Simulation summary

According to HSE06 with spin-orbit coupling, inverse spinel zinc orthostannate (space group Imma, No. 74) has a density-of-states mass of the n side's electrons of 0.27 mₑ and a calculated excess of its least direct gap over that gap of 0.00 eV.

At the r2SCAN+rVV10 level, SnSr2Te2S2 (space group P2_1/m, No. 11) shows an elastic constant (C11) of 54.9 GPa, an elastic constant (C12) of 21.5 GPa, an elastic constant (C13) of 24.4 GPa, an elastic constant (C22) of 57.1 GPa, an elastic constant (C23) of 17.7 GPa and an elastic constant (C33) of 73.5 GPa.

At the r2SCAN+rVV10 level, Ag2ICl2 (space group Immm, No. 71) shows a field gradient Vzz (Ag) of -3.12 ×10²¹ V/m², a field gradient's asymmetry (Ag) of 0.48, a field gradient Vzz (I) of -69.9 ×10²¹ V/m², a field gradient's asymmetry (I) of 0.02, a quadrupole coupling size (I) of 1162 MHz and a highest NQR line (I) of 349 MHz.

According to PBEsol+DMFT at 600 K with a fixed double counting, ThCo2Sn2 (space group P4/nmm) has a magnetic ions' share of the states at the poorer edge of the gap by DMFT, taken as 0 if there is no gap or a wide band sets it of 0.00 %.

At the r2SCAN+rVV10 level, a freestanding sheet of 2H-cadmium(II) iodide (1 monolayer) shows a cleavage energy of 0.19 J/m².

According to r2SCAN, AlZnCu4Hf2 (space group P-3m1, No. 164) has a permittivity at 633 nm (ε1) of 6.9 and a permittivity at 633 nm (ε2) of 17.

According to HSE06+BSE, delafossite silver aluminum oxide (space group R-3m, No. 166) ((0001) plane strained biaxially by +0.8%) has a binding energy of the lowest direct exciton of 0.426 eV, an energy of the lowest bright exciton of 3.910 eV and a refractive index at 589 nm with excitons of 2.471.

At the r2SCAN+rVV10 level, Sn3BaAs3 (space group R-3, No. 148) shows a field gradient Vzz (Ba) of -6.62 ×10²¹ V/m², a field gradient's asymmetry (Ba) of 0.00, a quadrupole coupling size (Ba) of 37.8 MHz, a highest NQR line (Ba) of 18.9 MHz, a field gradient Vzz (Sn) of -5.68 ×10²¹ V/m² and a field gradient's asymmetry (Sn) of 0.92.

According to LDA, TaBa3Se6 (space group C2/m, No. 12) has a volume of 29.9 Å³ per atom.

At the r2SCAN+rVV10 level, a TaN (10-10) (P-62m)/LuNbO4 (110) junction (remark: this method failed a lab check: work of separation) shows a work of separation of 2.37 J/m².

At the rVV10 level, a freestanding sheet of HgTeSe2 (space group C2/m, No. 12) (1 monolayer) shows a cleavage energy of 0.57 J/m².

At the r2SCAN with HSE06 band edges level, N on Se's site in Ag2B2SeS3 (space group C2) (in the growth that favours it most) shows a formation energy with Fermi level at valence band top (charge 0) of 3.23 eV and a formation energy with Fermi level at valence band top (charge -1) of 3.41 eV.

According to SevenNet-0 (machine-learned potential), VZrTaN3 (space group P-6, No. 174) (remark: without LO-TO splitting) has a top optical phonon of 579 cm⁻¹.

At the r2SCAN+rVV10 level, a ZnSe (110)/AlGaAs2 (112) [zincblende (110)] junction, coincidence cell 2 shows a work of separation of 1.44 J/m², a shortest distance across of 2.40 Å and an interface dipole of -0.04 eV.

At the r2SCAN+rVV10 level, ZrRaS3 (space group Pnma, No. 62) shows a density of 5.37 g/cm³, an energy above competing phases of -17 meV/atom and a cohesive energy of 5.49 eV/atom.

At the Stillinger-Weber (force field) level, Hg3CdS4 (space group Fmm2, No. 42) shows a volume of 25.1 Å³ per atom.

At the r2SCAN+rVV10 level, C4H4O4Pb (space group P2_1/c, No. 14) shows an elastic constant (C44) of 15.2 GPa, an elastic constant (C55) of 8.2 GPa, an elastic constant (C66) of 12.1 GPa, an elastic constant (C15) of 2.0 GPa, an elastic constant (C25) of 3.1 GPa and an elastic constant (C35) of -5.5 GPa.

At the r2SCAN level, the (01-11) facet of AlMo2 (space group P-3m1, No. 164) (remark: on (01−11), next to Al and Mo) shows a barrier to splitting adsorbed N2 in r2SCAN of 0.77 eV, an energy of N2's fragments side by side in r2SCAN of -2.39 eV and a transition-state energy for splitting N2 in r2SCAN of -0.177 eV.

At the HSE12 level, Sr4AuHg3 (space group Pmm2) shows a density of states within about 0.2 eV of the Fermi level of 0.590 states/eV per atom.

At the HSE06 level, Mg3LaAs3 (space group P6_3/mmc, No. 194) shows an electronic permittivity of 8.82, a refractive index of 2.97, a birefringence of 0.066, a reflectance below the gap of 0.246 and an electronic polarisability of 30.5 Å³ per formula unit.

According to HSEsol, nickel(II) selenide (space group R-3m, No. 166) (keeping the NiTe lattice) has a density of states within about 0.2 eV of the Fermi level of 0.591 states/eV per atom and a mean Fermi velocity of 4.808 10⁵ m/s.

According to PBEsol, SnY2MgN4 (space group I-42m, No. 121) has an elastic constant C13 of 104.3 GPa, an elastic constant C33 of 127.6 GPa, an elastic constant C44 of 46.66 GPa, a Poisson's ratio (Hill average) of 0.368, a longitudinal speed of sound in a polycrystal of 5.705 km/s and a transverse speed of sound in a polycrystal of 2.607 km/s.

At the r2SCAN+rVV10 level, UTlLiTe3 (space group Cmcm, No. 63) shows an electron density of states mass of 8.0 m_e, an effective density of conduction states at 300 K of 5.6e+20 per cm³, a distance to the next conduction band of its spin of 0.00 eV, a hole mass of 1.9 m_e, a hole density of states mass of 2.4 m_e and an effective density of valence states at 300 K of 9.4e+19 per cm³.

According to r2SCAN, Al2Rh3Mg (space group P4/mmm, No. 123) (remark: metallic, and in good metals electrons carry most of the heat) has a bulk over shear modulus of 1.67, a longitudinal sound speed of 6.37 km/s, a transverse sound speed of 3.67 km/s, a mean sound speed of 4.08 km/s, a Debye temperature of 508 K and a minimum lattice thermal conductivity of 1.3 W/(m K).